crystal; symmetry; case; functional; remark; result
MnAu₆Cd; C2/m, #12; -; LDA; -; "density of states N(E) averaged over approximately E_F ± 0.2 eV 0.395 states/eV per atom; spin polarisation of the electronic states near the Fermi level -23.69 %; largest atomic spin magnetic moment 3.788 Bohr magnetons"
MoCu; Pmma, #51; -; TM; -; "density of states N(E) averaged over approximately E_F ± 0.2 eV 0.711 states/eV per atom; average v_F 4.104 10⁵ m/s"
NbWSSe₃; P3m1, #156; P = 4 GPa; rev-vdW-DF2; -; density of states N(E) averaged over approximately E_F ± 0.2 eV 0.465 states/eV per atom
PdNi₂Sn₄(110) slab; C2/m, #12; film 11.6 angstroms in thickness; PBEsol; -; density of states N(E) averaged over approximately E_F ± 0.2 eV 0.564 states/eV per atom
WTi₂VC₄; Pmm2, #25; -; r2SCAN; -; density of states N(E) averaged over approximately E_F ± 0.2 eV 0.771 states/eV per atom
Ag₃Ge; Pm3̄m, #221; -; r2SCAN; -; "density of states N(E) averaged over approximately E_F ± 0.2 eV 0.317 states/eV per atom; average v_F 10.74 10⁵ m/s; direction-averaged ω_p 7.728 eV; mean ρ_0 × λ over crystal directions 9.458 10⁻¹⁶ Ω m²"
ZrHfMo; I4mm, #107; lattice fixed to that of ZrNbMo; r2SCAN; -; "density of states N(E) averaged over approximately E_F ± 0.2 eV 1.366 states/eV per atom; average v_F 3.344 10⁵ m/s; direction-averaged ω_p 5.462 eV; bare in-plane plasma frequency ω_p,ab 6.059 eV; c-axis Drude plasma frequency 4.009 eV; mean ρ_0 × λ over crystal directions 6.736 10⁻¹⁶ Ω m²"
TiRu₅Al₄; P4/mmm, #123; P = 2.5 GPa; LAK; -; density of states N(E) averaged over approximately E_F ± 0.2 eV 0.670 states/eV per atom
Cr₂Mn₃Al; P4/mmm, #123; P = 10 GPa; rMS-RPBEl; -; density of states N(E) averaged over approximately E_F ± 0.2 eV 0.481 states/eV per atom
ZrVAs2; P63mc; -; PBEsol; not the ground state; "density of states N(E) averaged over approximately E_F ± 0.2 eV 0.875 states/eV per atom; spin polarisation of the electronic states near the Fermi level 56.67 %; arithmetic mean of the Voigt and Reuss shear moduli 35.03 GPa; Young's modulus (Voigt–Reuss–Hill average) 96.02 GPa; C11 138.1 GPa; C12 129.4 GPa"
La2TiNbGe2; P-4m2; -1% biaxial strain in the (001) plane; r2SCAN+D3(BJ)+SOC; -; "density of states N(E) averaged over approximately E_F ± 0.2 eV 0.845 states/eV per atom; ΔE vs. the undeformed cell 1.911 meV atom⁻¹; mean in-plane normal stress in the tension-positive convention -1.531 GPa"
PdPtLiZn; I4/mmm; -; HSE06; -; "density of states N(E) averaged over approximately E_F ± 0.2 eV 0.167 states/eV per atom; arithmetic mean of the Voigt and Reuss shear moduli 58.40 GPa; Young's modulus (Voigt–Reuss–Hill average) 151.3 GPa; C11 210.2 GPa; C12 58.84 GPa; C13 93.98 GPa"
TiRh₄Zn₂Al; P4/mmm, #123; -; r2SCAN+D3(BJ); -; density of states N(E) averaged over approximately E_F ± 0.2 eV 0.205 states/eV per atom
TiMo; I4/mmm, #139; -; HISS; -; density of states N(E) averaged over approximately E_F ± 0.2 eV 0.934 states/eV per atom
Ru₂RhCoAl₄(112̄0) slab; R3m, #160; film 4.2 angstroms in thickness; WC; -; "density of states N(E) averaged over approximately E_F ± 0.2 eV 0.914 states/eV per atom; spin polarisation of the electronic states near the Fermi level -31.69 %; largest atomic spin magnetic moment 1.321 Bohr magnetons"
BaAgSn; P6̄m2, #187; -; WC; doubtful; density of states N(E) averaged over approximately E_F ± 0.2 eV 0.381 states/eV per atom
Ti₂GaGe₃; Amm2, #38; under biaxial strain of +0.8% in the (001) plane; PBEsol; -; "density of states N(E) averaged over approximately E_F ± 0.2 eV 0.325 states/eV per atom; ΔE vs. the undeformed cell 1.901 meV atom⁻¹; mean in-plane normal stress in the tension-positive convention 2.330 GPa"
NiSi2P3; Imm2; -; PBEsol; -; density of states N(E) averaged over approximately E_F ± 0.2 eV 0.232 states/eV per atom
TaMoW₆; Cmmm, #65; -; TM; doubtful; density of states N(E) averaged over approximately E_F ± 0.2 eV 0.382 states/eV per atom
Zr₄AlC₂As; P6̄m2, #187; lattice fixed to that of Zr₄SnC₂As; SG4; -; density of states N(E) averaged over approximately E_F ± 0.2 eV 0.501 states/eV per atom
RbNiSe2; I-4m2; -; rev-vdW-DF2+SOC; -; density of states N(E) averaged over approximately E_F ± 0.2 eV 0.740 states/eV per atom
Cu₃Ni; P4/mmm, #123; -; MS-B86bl; -; "density of states N(E) averaged over approximately E_F ± 0.2 eV 0.543 states/eV per atom; average v_F 5.157 10⁵ m/s"
Y4C2SbAs; P-6m2; -; r2SCAN; -; density of states N(E) averaged over approximately E_F ± 0.2 eV 0.275 states/eV per atom
IrPd₃Ge₄; Pm, #6; -; r2SCAN; -; density of states N(E) averaged over approximately E_F ± 0.2 eV 0.246 states/eV per atom